{"formula": "W2MoTe4Se2", "sg": "No. 187", "xc": "r2SCAN+rVV10", "electron mass (in the ab plane) [m_e]": 0.46}
{"formula": "yttrium iron aluminum sulfide (Y3FeAlS7)", "sg": "No. 173", "xc": "r2SCAN meta-GGA", "electron mass (along c) [m_e]": 1.9}
{"formula": "Rb2OsBr4F2", "sg": "No. 12", "xc": "r2SCAN+rVV10", "electron mass (along b) [m_e]": 31}
{"formula": "Gd2SnS5", "sg": "Pbam", "xc": "r2SCAN meta-GGA", "electron mass (along c) [m_e]": 0.20, "electron mass (along b) [m_e]": 0.22, "electron mass (along a) [m_e]": 0.46}